Calculated properties

SrMgNi4 (F-43m) by DFT (r2SCAN) => density 6.46 g/cm³, cohesive energy 3.67 eV/atom, states at Fermi level 0.70 per eV per atom
AuKS (Cmcm) by r2SCAN+rVV10 => density 5.65 g/cm³, energy above competing phases -22 meV/atom, cohesive energy 3.45 eV/atom